At the r²SCAN shifted to the HSE06 gap level, Na₄CdU₃N₈ (R-3m) shows a calculated onset above band gap of 0.18 eV, an onset of direct absorption at 10 per μm of 3.14 eV, a direct absorption at 589 nm of 0.00 per μm and an efficiency of an ideal solar cell 0.5 μm thick by direct absorption of 12.4 %.

According to r²SCAN+rVV10 shifted to the HSE06 gap, C₁₅H₁₃N₃O₄ (P2₁) has a calculated onset above band gap of 0.13 eV, an onset of direct absorption at 10 per μm of 3.72 eV, a direct absorption at 589 nm of 0.00 per μm and an efficiency of an ideal solar cell 0.5 μm thick by direct absorption of 6.5 %.

At the r²SCAN shifted to the HSE06 gap level, PtSnO4 (Cmmm) shows a calculated onset above band gap of 1.42 eV, an onset of direct absorption at 10 per μm of 3.85 eV, a direct absorption at 589 nm of 0.0093 per μm and an efficiency of an ideal solar cell 0.5 μm thick by direct absorption of 2.9 %.

According to r²SCAN+rVV10 shifted to the HSE06 gap, Rb₂NbI₅Cl (I4mm) has a calculated onset above band gap of 0.50 eV, an onset of direct absorption at 10 per μm of 2.49 eV, a direct absorption at 589 nm of 2.6 per μm and an efficiency of an ideal solar cell 0.5 μm thick by direct absorption of 17.7 %.

According to r²SCAN shifted to the HSE06 gap + spin-orbit coupling, LiSr₂BiS₄ (Imma) has a calculated onset above band gap of 0.03 eV, an onset of direct absorption at 10 per μm of 2.54 eV, a direct absorption at 589 nm of 0.00 per μm and an efficiency of an ideal solar cell 0.5 μm thick by direct absorption of 18.4 %.

According to r²SCAN shifted to the HSE06 gap, Rb2ClF6 (I4/mmm) has a calculated onset above band gap of 0.01 eV, an onset of direct absorption at 10 per μm of 2.27 eV and a direct absorption at 589 nm of 2.4 per μm.

At the r²SCAN shifted to the HSE06 gap level, K₃Cu₂MgCl₉ (P-3m1) shows a calculated onset above band gap of 0.00 eV, an onset of direct absorption at 10 per μm of 1.29 eV, a direct absorption at 589 nm of 38 per μm and an efficiency of an ideal solar cell 0.5 μm thick by direct absorption of 32.0 %.

According to r²SCAN shifted to the HSE06 gap, Na₂NiVS₄ (P-1) has a calculated onset above band gap of 0.45 eV, an onset of direct absorption at 10 per μm of 2.83 eV, a direct absorption at 589 nm of 0.58 per μm and an efficiency of an ideal solar cell 0.5 μm thick by direct absorption of 16.3 %.

According to r²SCAN shifted to the HSE06 gap, EuCuScS3 (Cmcm) has a calculated onset above band gap of 0.03 eV, an onset of direct absorption at 10 per μm of 1.58 eV, a direct absorption at 589 nm of 13 per μm and an efficiency of an ideal solar cell 0.5 μm thick by direct absorption of 31.9 %.

According to r²SCAN+U shifted to the HSE06 gap, RbTlCoO₃ (P-1) has a calculated onset above band gap of 0.29 eV, an onset of direct absorption at 10 per μm of 3.28 eV, a direct absorption at 589 nm of 2.2 per μm and an efficiency of an ideal solar cell 0.5 μm thick by direct absorption of 23.6 %.

At the r²SCAN+U shifted to the HSE06 gap level, K₄NiPd₃O₈ (C2/m) shows a calculated onset above band gap of 0.50 eV, a direct absorption at 589 nm of 5.2 per μm and an efficiency of an ideal solar cell 0.5 μm thick by direct absorption of 16.0 %.

According to r²SCAN+rVV10 shifted to the HSE06 gap, Be₂PtBr₈ (C2/m) has a calculated onset above band gap of 0.09 eV, an onset of direct absorption at 10 per μm of 2.51 eV, a direct absorption at 589 nm of 0.00 per μm and an efficiency of an ideal solar cell 0.5 μm thick by direct absorption of 14.8 %.

At the r²SCAN+rVV10 shifted to the HSE06 gap level, Rb₄Ag₂BiAs (Amm2) shows a calculated onset above band gap of 0.54 eV, an onset of direct absorption at 10 per μm of 2.29 eV, a direct absorption at 589 nm of 1.2 per μm and an efficiency of an ideal solar cell 0.5 μm thick by direct absorption of 17.4 %.

According to r²SCAN+U shifted to the HSE06 gap, BaCrAsO₆ (P312) has a calculated onset above band gap of 0.07 eV, an onset of direct absorption at 10 per μm of 3.43 eV, a direct absorption at 589 nm of 0.00 per μm and an efficiency of an ideal solar cell 0.5 μm thick by direct absorption of 8.3 %.

At the r²SCAN+U shifted to the HSE06 gap level, Ca2TiTaO6 (C2/m) shows a calculated onset above band gap of 0.80 eV, an onset of direct absorption at 10 per μm of 2.92 eV, a direct absorption at 589 nm of 0.56 per μm and an efficiency of an ideal solar cell 0.5 μm thick by direct absorption of 12.5 %.

At the r²SCAN shifted to the HSE06 gap level, SrNb₂O₄ (Pbcm) shows a calculated onset above band gap of 0.55 eV, an onset of direct absorption at 10 per μm of 2.54 eV, a direct absorption at 589 nm of 0.00 per μm and an efficiency of an ideal solar cell 0.5 μm thick by direct absorption of 11.6 %.

At the r²SCAN shifted to the HSE06 gap level, Al₂GeS (I-42d) shows a calculated onset above band gap of 0.57 eV, an onset of direct absorption at 10 per μm of 2.78 eV, a direct absorption at 589 nm of 0.00 per μm and an efficiency of an ideal solar cell 0.5 μm thick by direct absorption of 11.3 %.

At the r²SCAN+rVV10 shifted to the HSE06 gap level, Cs₂K₅O₂Br₃ (I4/mmm) shows a calculated onset above band gap of 0.09 eV, an onset of direct absorption at 10 per μm of 5.34 eV, a direct absorption at 589 nm of 0.00 per μm and an efficiency of an ideal solar cell 0.5 μm thick by direct absorption of 10.8 %.

At the r²SCAN+rVV10 shifted to the HSE06 gap level, K₂OsCOBr₅ (Pnma) shows a calculated onset above band gap of 0.08 eV, an onset of direct absorption at 10 per μm of 3.19 eV, a direct absorption at 589 nm of 5.0 per μm and an efficiency of an ideal solar cell 0.5 μm thick by direct absorption of 18.9 %.

According to r²SCAN shifted to the HSE06 gap, SrYSe2F (P4/nmm) has a calculated onset above band gap of 0.11 eV, an onset of direct absorption at 10 per μm of 3.39 eV, a direct absorption at 589 nm of 0.57 per μm and an efficiency of an ideal solar cell 0.5 μm thick by direct absorption of 10.4 %.

According to r²SCAN+rVV10 shifted to the HSE06 gap, K2AuTlO (P21/m) has a calculated onset above band gap of 0.65 eV, an onset of direct absorption at 10 per μm of 1.32 eV, a direct absorption at 589 nm of 34 per μm and an efficiency of an ideal solar cell 0.5 μm thick by direct absorption of 5.3 %.

According to r²SCAN+rVV10 shifted to the HSE06 gap, Sr₄Te₂SeS (P2/m) has a calculated onset above band gap of 0.66 eV, an onset of direct absorption at 10 per μm of 3.44 eV, a direct absorption at 589 nm of 0.00 per μm and an efficiency of an ideal solar cell 0.5 μm thick by direct absorption of 2.8 %.

At the r²SCAN shifted to the HSE06 gap level, edgarbaileyite (Hg₆Si₂O₇) shows a calculated onset above band gap of 0.42 eV, an onset of direct absorption at 10 per μm of 3.60 eV, a direct absorption at 589 nm of 0.00 per μm and an efficiency of an ideal solar cell 0.5 μm thick by direct absorption of 5.7 %.

At the r²SCAN+rVV10 shifted to the HSE06 gap level, La₂YIn₃Te₆ (C2/m) shows a calculated onset above band gap of 1.35 eV, an onset of direct absorption at 10 per μm of 2.42 eV, a direct absorption at 589 nm of 5.6 per μm and an efficiency of an ideal solar cell 0.5 μm thick by direct absorption of 3.3 %.